DFT results

Task: estimate the PET-MAD-S 1.6 (machine-learned potential) result for stannite Ag₂CdGeSe₄.
Answer: cell volume V (Z = 2) 422.5 Å³

Task: estimate the PET-OMat-S (machine-learned potential) result for TiAgCu₂ [Fm3̄m].
Answer: cell volume V 229.5 Å³ and number of atoms in the cell 16

Task: estimate the PET-OMAD-S (machine-learned potential) result for ordered Mg₀.₅Zn₀.₅S [R3̄m].
Answer: cell volume V (hexagonal axes, 12 atoms) 268.8 Å³

Task: estimate the PBEsol result for yttrium oxytelluride [I4/mmm].
Answer: cell volume V (Z = 2) 186.1 Å³

Q: What does SevenNet-0 (machine-learned potential) give for Cs₃K₂AgSb₂ [C2/m]?
A: The cell volume V is 694.7 Å³, the number of atoms in the cell is 16 and the volume per atom is 43.42 Å³.

Task: estimate the r2SCAN result for La₂PdGe₃ [Fmmm].
Answer: cell volume V (48 atoms) 1116 Å³

Q: What does r2SCAN give for YPtPdIn [P6₃mc]?
A: The cell volume V is 161.9 Å³ and the number of atoms in the cell is 8.

Task: estimate the PET-OMAD-S (machine-learned potential) result for Li₂Cd₅ [P4/mbm].
Answer: cell volume V (14 atoms) 278.4 Å³ and volume per atom 19.88 Å³

Q: What does r2SCAN give for ScAg₃P₂O₈ [C2/m]?
A: The cell volume V is 353.9 Å³ and the number of formula units Z is 2.

Task: estimate the r2SCAN result for Y₄InN₅ [R3̄m].
Answer: cell volume V (hexagonal axes, Z = 3) 427.3 Å³

Task: estimate the r2SCAN result for TaW₇ [P4/mmm].
Answer: cell volume V 129.4 Å³, number of atoms in the cell 8 and volume per atom 16.17 Å³

Q: What does r2SCAN+rVV10 give for CaPbTe₂ [P4/mmm]?
A: The cell volume V (Z = 1) is 132.9 Å³.